{"compound": "Ti3Cr2Ga3O", "space_group": "P63/mcm", "method": "r2SCAN", "D_calc [g/cm3]": 6.41, "energy above the convex hull of competing phases [meV/atom]": -37, "energy of cohesion [eV per atom]": 4.55, "electronic density of states at the Fermi level N(E_F) [per eV per atom]": 0.46}
{"compound": "monoclinic ZrO₂", "method": "r2SCAN+rVV10", "D_calc [g/cm3]": 5.84, "energy above the convex hull of competing phases [meV/atom]": -375, "energy of cohesion [eV per atom]": 7.69, "experiment": "density 5.68 g/cm³ (α, monoclinic, 293 K), cohesive energy 7.562 eV per atom (monoclinic, 0 K)"}
{"compound": "Bi₂S₃", "space_group": "P4̄2₁c", "method": "r2SCAN", "D_calc [g/cm3]": 5.658, "mean nearest-neighbour distance [Å]": 2.635, "cell length a [Å]": 9.362, "c lattice constant [Å]": 6.886, "average distance from the S site to its first coordination shell [Å]": 2.726, "experiment": "Bi2S3 (bismuthinite, Pnma): density 6.8 g/cm³ (specific gravity of mineral)"}
{"compound": "Cr2Si", "space_group": "P42/mmc", "method": "r2SCAN", "D_calc [g/cm3]": 6.22, "energy above the convex hull of competing phases [meV/atom]": 87, "energy of cohesion [eV per atom]": 3.99, "electronic density of states at the Fermi level N(E_F) [per eV per atom]": 0.58}
{"compound": "amorphous Al61Nb22Hf17 oxide", "method": "r2SCAN+rVV10", "remark": "a learned potential made the glass", "material density [g/cm3]": 4.847, "Young's modulus (Y) [GPa]": 135.871, "mean cationic coordination number ⟨CN⟩": 5.088, "average bond distance [Å]": 1.912, "ΔE_form [eV per atom]": -3.207}
{"compound": "amorphous Ga₃Co", "method": "r2SCAN", "remark": "a learned potential made the glass", "material density [g/cm3]": 7.40}
{"compound": "amorphous Si-Y-Ti-O (cation ratio Si:Y:Ti = 66:26:8)", "method": "a learned potential", "mass density ρ_m [g/cm3]": 3.034, "atomic number density [atoms/nm³]": 69.545, "mean cationic coordination number": 4.681}
{"compound": "UPd2Al3", "space_group": "P6/mmm", "method": "r2SCAN", "D_calc [g/cm3]": 8.33, "energy above the convex hull of competing phases [meV/atom]": -31, "energy of cohesion [eV per atom]": 4.80, "electronic density of states at the Fermi level N(E_F) [per eV per atom]": 0.31}
{"compound": "amorphous (Al₀.₆La₀.₄)₂O₃", "method": "r2SCAN+rVV10", "remark": "a learned potential made the glass", "material density [g/cm3]": 4.70}
{"compound": "2Ha-TaSe₂", "system": "spin-restricted", "method": "r2SCAN+rVV10", "D_calc [g/cm3]": 8.50, "energy of cohesion [eV per atom]": 5.51, "electronic density of states at the Fermi level N(E_F) [per eV per atom]": 0.806, "experiment": "TaSe2 (2H, P63/mmc): density 8.66 g/cm³"}
{"compound": "ZrMo6O20", "space_group": "C2/m", "method": "rev-vdW-DF2", "D_calc [g/cm3]": 4.19, "energy above the convex hull of competing phases [meV/atom]": 27}
{"compound": "Ba2NbAs3", "space_group": "Pnma", "method": "r2SCAN+rVV10", "D_calc [g/cm3]": 5.21, "energy above the convex hull of competing phases [meV/atom]": 24, "energy of cohesion [eV per atom]": 4.52}